DFT results

We ran r2SCAN on the 193Ir Mössbauer resonance in RhIrGe$_2$ (Pmn2$_1$, orthorhombic) and found that its Ir isomer shift δ (vs. Ir metal) is -0.57 mm/s.